Simulation summary

According to HSE06, Au on Ta's site in amorphous Ta2O5 (mean over sites) (remark: this method missed its lab check; a learned potential made the glass; only 2 of 6 sites gave a value) has a vertical level position in the gap measured from EV, charge change -1 to 0 of 0.39 eV and a -1 → 0 charge transition level below the conduction band bottom, atoms fixed in the relaxed structure of charge state -1 of 4.56 eV.

According to HSE06, a N interstitial in a-Al2HfO5 (mean value for the sites sampled) (remark: this method missed its lab check; a learned potential made the glass) has a vertical level position in the gap measured from EV, charge change -3 to -2 of 1.31 eV and a -3 → -2 charge transition level below the conduction band bottom, atoms fixed in the relaxed structure of charge state -3 of 4.42 eV.

According to HSE06, La on In's site in amorphous In2O3 (mean over sites) (remark: this method missed its lab check; a learned potential made the glass; only 1 of 6 sites gave a value) has a vertical level position in the gap measured from EV, charge change 0 to +1 of 0.12 eV and a 0 → +1 charge transition level below the conduction band bottom, atoms fixed in the relaxed structure of charge state 0 of 2.08 eV.

At the HSE06 level, substitutional Pt on the Ga site in a-Ga2O3 (mean value for the sites sampled) (remark: this method missed its lab check; a learned potential made the glass; often inside a band) shows a vertical level position in the gap measured from EV, charge change 0 to -1 of 4.01 eV, a 0 → -1 charge transition level below the conduction band bottom, atoms fixed in the relaxed structure of charge state 0 of -0.26 eV, a vertical level position in the gap measured from EV, charge change -2 to -3 of 4.50 eV and a -2 → -3 charge transition level below the conduction band bottom, atoms fixed in the relaxed structure of charge state -2 of -0.74 eV.

At the HSE06 level, electrons trapped by the film itself in a-Al3NO3 (mean value for the sites sampled) (remark: this method missed its lab check in oxides; a learned potential made the glass) shows a vertical level position in the gap measured from EV, charge change -1 to 0 of 2.93 eV, a -1 → 0 charge transition level below the conduction band bottom, atoms fixed in the relaxed structure of charge state -1 of 1.64 eV, a vertical level position in the gap measured from EV, charge change -2 to -1 of 2.43 eV and a -2 → -1 charge transition level below the conduction band bottom, atoms fixed in the relaxed structure of charge state -2 of 2.14 eV.

According to HSE06, substitutional Ta on the Si site in a-Si3N4 (mean value for the sites sampled) (remark: this method missed its lab check in oxides; a learned potential made the glass) has a vertical level position in the gap measured from EV, charge change +1 to 0 of 3.29 eV, a +1 → 0 charge transition level below the conduction band bottom, atoms fixed in the relaxed structure of charge state +1 of 0.92 eV, a vertical level position in the gap measured from EV, charge change 0 to +1 of 1.43 eV, a 0 → +1 charge transition level below the conduction band bottom, atoms fixed in the relaxed structure of charge state 0 of 2.78 eV, a vertical level position in the gap measured from EV, charge change -1 to 0 of 1.32 eV and a -1 → 0 charge transition level below the conduction band bottom, atoms fixed in the relaxed structure of charge state -1 of 2.90 eV.

At the HSE06 level, an O interstitial in a-HfO2 (mean value for the sites sampled) (remark: this method missed its lab check; a learned potential made the glass; only 1 of 6 sites gave a value) shows a vertical level position in the gap measured from EV, charge change 0 to +1 of -0.09 eV, a 0 → +1 charge transition level below the conduction band bottom, atoms fixed in the relaxed structure of charge state 0 of 5.70 eV, a vertical level position in the gap measured from EV, charge change 0 to -1 of 5.41 eV and a 0 → -1 charge transition level below the conduction band bottom, atoms fixed in the relaxed structure of charge state 0 of 0.02 eV.

According to HSE06, N on O's site in amorphous Zr2Al2O7 (mean over sites) (remark: this method missed its lab check; a learned potential made the glass; often inside a band) has a vertical level position in the gap measured from EV, charge change 0 to +1 of -0.10 eV and a 0 → +1 charge transition level below the conduction band bottom, atoms fixed in the relaxed structure of charge state 0 of 5.38 eV.